First-principles data

## monoclinic SrPbCdO2Br2 [Cm, #8], calculated at 300 K
r2SCAN results
κ_L: 1.3 W/m-K
isotope-pure lattice thermal conductivity (LTC): 1.3 W/m-K
lattice thermal conductivity κ_L for 100 nm grains: 1.1 W/m-K
thermal diffusivity due to phonons: 0.80 mm²/s
isochoric heat capacity per unit volume: 1.63 MJ/(m³ K)
C_v-weighted anharmonic phonon linewidth as % of frequency: 3.1